* monoclinic Pt6Bi2P (C2/m, No. 12): r2SCAN average interband contribution to Im(ε) in the 800–2500 nm range 40
* orthorhombic Ag4BrF3 (Cmmm, No. 65): r2SCAN NN Ag–F separation 2.36 Å, NN Ag–Br separation 2.67 Å
* trigonal Cd2MnTe3 (P3m1, No. 156): the RPA on the spins' coupling (on r²SCAN+U's orbitals) RPA ferromagnetic stabilization energy -17 meV per magnetic atom, RPA superexchange coupling across one anion -4.2 meV
* Mg3Zn8Sn (P3m1): r2SCAN shear modulus 23.2 GPa, modulus of elasticity 62.9 GPa, lateral contraction ratio ν 0.36, density 5.93 g/cm3, bulk modulus B 72.4 GPa, elastic anisotropy index Aᵁ 0.22
* tetragonal ZrRh2Au (P4/mmm, No. 123): PBEsol density 13.11 g/cm3, decomposition energy ΔE_d (compound minus competing phases) -43 meV per atom, total DOS at the Fermi energy 0.92 per eV per atom
* tetragonal Pt9ZnGa2 (P4/mmm, No. 123): r2SCAN mean net atomic charge of Pt from Bader analysis -0.31 e, mean net atomic charge of Zn from Bader analysis 0.81 e, mean net atomic charge of Ga from Bader analysis 1.00 e
* Mo0.25W0.75Se2 (P63/mmc), random alloy: HSE06 computed bandgap energy 1.47 eV
* Ca2Rh12Ge7 (P-6): r2SCAN NN Rh–Ge separation 2.36 Å, NN Ca–Ge separation 3.09 Å
* tetragonal TaPd7 (I4/mmm, No. 139): r2SCAN Im ε_inter at ħω = 0.5 eV 38, Im ε_inter at ħω = 0.75 eV 48, Im ε_inter at ħω = 1 eV 50, Im ε_inter at ħω = 1.25 eV 56, Im ε_inter at ħω = 1.5 eV 46, Im ε_inter at ħω = 2 eV 29
* monoclinic VReSe3Te (Pm, No. 6), -3% biaxial strain in the (001) plane: rev-vdW-DF2 computed bandgap energy 0.00 eV
* monoclinic Na2AuBi2 (C2/m, No. 12): HSEsol computed bandgap energy 0.00 eV
* monoclinic Pd(HF2)F4 (C2/m, No. 12): r2SCAN mean atomic volume 12.5 Å^3/atom
* triclinic Gd4Zr3O12 (P1, No. 1): r2SCAN average on-site force constant of Gd 240 N/m, average on-site force constant of Zr 316 N/m, average on-site force constant of O 179 N/m
* monoclinic C17H16INO2 (P2_1, No. 4): r²SCAN+rVV10 ⟨V_Bader⟩(C) 10.4 Å3, ⟨V_Bader⟩(H) 6.5 Å3, ⟨V_Bader⟩(O) 16.1 Å3, ⟨V_Bader⟩(N) 14.2 Å3, ⟨V_Bader⟩(I) 49.0 Å3
* monoclinic Cu2SiSe3 (Cc, No. 9), n-type conduction: HSE06 with spin–orbit coupling Seebeck coefficient (1e+18 cm⁻³ doping, 600 K) -367 uV/K, Seebeck coefficient (1e+19 cm⁻³ doping, 600 K) -186 uV/K, Seebeck coefficient (1e+20 cm⁻³ doping, 600 K) -102 uV/K
* Ca2RhCu3 (Cm): r2SCAN bulk modulus 75 GPa
* tetragonal CsCmS4 (P4/nbm, No. 125): r²SCAN+rVV10 electric field gradient (EFG) V_zz at cesium nuclei -12.4 ×10²¹ V/m², cesium electric field gradient (EFG) asymmetry parameter 0.00, magnitude of C_Q(Cs) 1.03 MHz, highest Cs NQR frequency 0.221 MHz, electric field gradient (EFG) V_zz at sulfur nuclei 25.6 ×10²¹ V/m², sulfur electric field gradient (EFG) asymmetry parameter 0.05
* orthorhombic Ca3AgP (Pnma, No. 62): r²SCAN+rVV10 mean atomic volume 27.4 Å^3/atom
* orthorhombic Cu2CdGeS2Se2 (Fmm2, No. 42), -2.4% biaxial strain in the (001) plane: CAM-B3LYP computed bandgap energy 3.94 eV
* monoclinic Sc6C2O3N (C2/m, No. 12): r2SCAN elastic constant C46 -9.6 GPa
* InGeSe3 (P-31m), at 300 K: r²SCAN+rVV10 lattice thermal conductivity along the a axis within a single 100 nm grain 2.9 W/(m·K), b-axis lattice thermal conductivity of a single 100 nm grain 2.9 W/(m·K), lattice thermal conductivity along the c axis within a single 100 nm grain 0.62 W/(m·K)
* monoclinic Ba3Al10TiO20 (C2/m, No. 12): r2SCAN electron Fröhlich coupling constant 12.1, average longitudinal optical (LO) phonon energy 61 meV
* perovskite RbMnF3 (Pm-3m): r²SCAN+U antiferromagnetic-to-paramagnetic transition temperature 76 K, magnetic transition temperature (MFA) 106 K, Θ_CW -116 K, width of the magnon spectrum 11 meV, highest magnon speed 4.1 km s⁻¹; vs observed: Néel temperature = 83 K (perovskite), Curie-Weiss temperature = -136 K
* triclinic La3InCrS7 (P1, No. 1): r2SCAN m_e* at 7° from [111] 5.0 m₀, m_e* at 3° from [01−1] 9.1 m₀, m_e* at 20° from [1−1−1] 15 m₀
* ScAlO3(100) covered by MgTe2(110): r²SCAN+rVV10 ideal work of separation (W_sep) 1.15 J/m^2, minimum interfacial distance 2.06 Å, dipole potential step across the interface 1.30 eV
* tetragonal HfAuGa2 (P4/mmm, No. 123): r2SCAN occupation n_5d per Hf atom 3.3, occupied Hf 5d band centre relative to E_F -2.71 eV, occupation n_5d per Au atom 9.5, occupied Au 5d band centre relative to E_F -5.31 eV, occupation n_4s per Ga atom 1.1, occupied Ga 4s band centre relative to E_F -6.75 eV
* tetragonal SrTe3 (P4/mmm, No. 123): r²SCAN+rVV10 unscreened Drude plasma energy 7.30 eV, lowest unscreened intraband plasma energy over electric-field directions 7.18 eV, lowest bulk plasmon energy 3.29 eV, transparency bandwidth above the plasmon resonance 0.00 eV, localized surface plasmon resonance quality factor −ε_1/ε_2 at 633 nm 7.2, α_s (opaque sample) 14 %
* Na2MnS3 (C2/m): r2SCAN hull distance 12 meV per atom, cohesive energy E_c 3.46 eV per atom, density 2.90 g/cm3
* ZnFeSi2O6 (C2/c): r²SCAN+U vib. free energy (50 K) 86 meV per atom, vib. free energy (100 K) 85 meV per atom, vib. free energy (200 K) 77 meV per atom, vib. free energy (298 K) 63 meV per atom, vib. free energy (600 K) -12 meV per atom, vib. free energy (1000 K) -163 meV per atom
* tetragonal Zr2PdSb3 (P-4m2, No. 115): HSE06 density of states within about 0.2 eV of the Fermi energy 0.392 states/eV per atom
* monoclinic GeTa2O6 (Cc, No. 9), O monovacancy (V_O), site 4a at 0.42 0.42 0.08, in the growth that favours it most: r²SCAN with HSE06 band edges formation energy at the VBM for charge state +2 -1.42 eV, formation energy at the VBM for charge state +1 0.68 eV, formation energy at the VBM for charge state 0 2.91 eV
* orthorhombic Mg2ZnSe2S (Cmc2_1, No. 36): r2SCAN elastic constant C11 89.1 GPa, elastic constant C12 47.5 GPa, elastic constant C13 39.5 GPa, elastic constant C22 87.2 GPa, elastic constant C23 38.9 GPa, elastic constant C33 91.4 GPa